Formula & Case & Functional & Binding energy (positive if they attract) (F_O(+1) + Si_Al(+1) → F_O–Si_Al(+2)) [eV] \\
\hline
rhombohedral LAO & complex of a Si dopant on an Al site and a F dopant on an O site & r2SCAN meta-GGA & -0.26 \\